Calculated properties

r²SCAN run on Cu1 Rh1 Zn2 (No. 123) finished: interband contribution to ε_2 at 3 eV = 13, interband contribution to ε_2 at 5 eV = 9.1
r²SCAN run on Ge2 Mn1 Sc2 (No. 127) finished: interband contribution to ε_2 at 3 eV = 12, interband contribution to ε_2 at 5 eV = 12
r²SCAN run on Mn5 Mo1 V4 (No. 123) finished: interband contribution to ε_2 at 3 eV = 25, interband contribution to ε_2 at 5 eV = 11
r²SCAN run on Mg3 Pd2 Sn1 (No. 65) finished: interband contribution to ε_2 at 0.5 eV = 29, interband contribution to ε_2 at 0.75 eV = 38, interband contribution to ε_2 at 1 eV = 42, interband contribution to ε_2 at 1.25 eV = 24, interband contribution to ε_2 at 1.5 eV = 26, interband contribution to ε_2 at 2 eV = 22
r²SCAN run on C2 N1 S2 Sc6 (No. 12) finished: interband contribution to ε_2 at 3 eV = 6.5, interband contribution to ε_2 at 5 eV = 7.2
r²SCAN run on Al1 Mn1 (No. 141) finished: interband contribution to ε_2 at 3 eV = 13, interband contribution to ε_2 at 5 eV = 8.4
r²SCAN run on B1 YAs finished: interband contribution to ε_2 at 3 eV = 9.5, interband contribution to ε_2 at 5 eV = 9.4
r²SCAN run on P3 S1 Se2 Y6 (No. 12) finished: interband contribution to ε_2 at 0.5 eV = 4.6, interband contribution to ε_2 at 0.75 eV = 1.5, interband contribution to ε_2 at 1 eV = 6.6, interband contribution to ε_2 at 1.25 eV = 4.1, interband contribution to ε_2 at 1.5 eV = 2.0, interband contribution to ε_2 at 2 eV = 1.1
r²SCAN run on Ac1 O8 Pd6 Rb1 (No. 200) finished: interband contribution to ε_2 at 3 eV = 6.8, interband contribution to ε_2 at 5 eV = 5.0
r²SCAN run on half-Heusler HfRuSb finished: interband contribution to ε_2 at 3 eV = 22, interband contribution to ε_2 at 5 eV = 16
r²SCAN run on Al2 Pt3 (No. 164) finished: interband contribution to ε_2 at 0.5 eV = 73, interband contribution to ε_2 at 0.75 eV = 36, interband contribution to ε_2 at 1 eV = 21, interband contribution to ε_2 at 1.25 eV = 19, interband contribution to ε_2 at 1.5 eV = 20, interband contribution to ε_2 at 2 eV = 17
r2SCAN+rVV10 run on Y6BiP2Se3 (C2/m) finished: interband contribution to ε_2 at 0.5 eV = 21, interband contribution to ε_2 at 0.75 eV = 33, interband contribution to ε_2 at 1 eV = 12, interband contribution to ε_2 at 1.25 eV = 5.1, interband contribution to ε_2 at 1.5 eV = 3.8, interband contribution to ε_2 at 2 eV = 4.1
r²SCAN run on Al4 Co2 Fe1 (No. 139) finished: interband contribution to ε_2 at 3 eV = 8.0, interband contribution to ε_2 at 5 eV = 11
r²SCAN run on O4 Sc1 Sr2 (No. 139) finished: interband contribution to ε_2 at 3 eV = 0.02, interband contribution to ε_2 at 5 eV = 0.01
r²SCAN run on Nb2V3Ga (R-3m) finished: interband contribution to ε_2 at 3 eV = 18, interband contribution to ε_2 at 5 eV = 12
r²SCAN run on AuGeS (Amm2) finished: interband contribution to ε_2 at 0.5 eV = 0.28, interband contribution to ε_2 at 0.75 eV = 2.5, interband contribution to ε_2 at 1 eV = 4.0, interband contribution to ε_2 at 1.25 eV = 4.2, interband contribution to ε_2 at 1.5 eV = 3.9, interband contribution to ε_2 at 2 eV = 3.2
r²SCAN run on P12 Ru4 Y1 (No. 204) finished: interband contribution to ε_2 at 0.5 eV = 9.4, interband contribution to ε_2 at 0.75 eV = 13, interband contribution to ε_2 at 1 eV = 5.3, interband contribution to ε_2 at 1.25 eV = 4.9, interband contribution to ε_2 at 1.5 eV = 4.4, interband contribution to ε_2 at 2 eV = 12
r²SCAN run on TmCu4Al8 (I4/mmm) finished: interband contribution to ε_2 at 3 eV = 21, interband contribution to ε_2 at 5 eV = 6.3
r2SCAN+rVV10 run on Sb2 Te1 (No. 63) finished: interband contribution to ε_2 at 3 eV = 4.0, interband contribution to ε_2 at 5 eV = 1.2
r²SCAN run on Mo2 Pd5 Pt5 (No. 12) finished: interband contribution to ε_2 at 0.5 eV = 123, interband contribution to ε_2 at 0.75 eV = 97, interband contribution to ε_2 at 1 eV = 74, interband contribution to ε_2 at 1.25 eV = 63, interband contribution to ε_2 at 1.5 eV = 57, interband contribution to ε_2 at 2 eV = 45
r²SCAN run on Al1 Ca4 Ga2 (No. 166) finished: interband contribution to ε_2 at 3 eV = 6.9, interband contribution to ε_2 at 5 eV = 3.9
r2SCAN+rVV10 run on PdSn4Se3 (Pm) finished: interband contribution to ε_2 at 0.5 eV = 12, interband contribution to ε_2 at 0.75 eV = 12, interband contribution to ε_2 at 1 eV = 12, interband contribution to ε_2 at 1.25 eV = 15, interband contribution to ε_2 at 1.5 eV = 20, interband contribution to ε_2 at 2 eV = 27
r²SCAN run on Ca3Ni2Al7 (R-3m) finished: interband contribution to ε_2 at 3 eV = 15, interband contribution to ε_2 at 5 eV = 6.2
r²SCAN run on Ga1 La4 Pt3 (No. 25) finished: interband contribution to ε_2 at 3 eV = 11, interband contribution to ε_2 at 5 eV = 8.5
r²SCAN run on Ca2Rh3In (R-3m) finished: interband contribution to ε_2 at 3 eV = 8.0, interband contribution to ε_2 at 5 eV = 5.1
r2SCAN+rVV10 run on Ag2 Cl5 I2 (No. 12) finished: interband contribution to ε_2 at 3 eV = 4.6, interband contribution to ε_2 at 5 eV = 1.4
r²SCAN run on CaNi2Zn5 (Immm) finished: interband contribution to ε_2 at 3 eV = 11, interband contribution to ε_2 at 5 eV = 3.5
r2SCAN+rVV10 run on ReOBr4 (I4/m) finished: interband contribution to ε_2 at 3 eV = 2.0, interband contribution to ε_2 at 5 eV = 2.7
r²SCAN run on La1 Ru2 Y2 (No. 127) finished: interband contribution to ε_2 at 3 eV = 20, interband contribution to ε_2 at 5 eV = 6.0
r2SCAN+rVV10 run on Sb2 Sc1 Y1 (No. 123) finished: interband contribution to ε_2 at 3 eV = 12, interband contribution to ε_2 at 5 eV = 8.8
r²SCAN run on Al1 Pt2 Sr1 (No. 166) finished: interband contribution to ε_2 at 3 eV = 8.2, interband contribution to ε_2 at 5 eV = 5.1
r²SCAN run on Au1 Ba1 Ge3 Sr1 (No. 69) finished: interband contribution to ε_2 at 3 eV = 12, interband contribution to ε_2 at 5 eV = 6.5